DFT results

threefold vacancy beside La in HfO2 at Δμ(O) = −4.4 eV by VASP (HSE06 single points, Freysoldt) (remark: Fermi level 2 eV below the conduction edge) -> defect formation energy 2.77 eV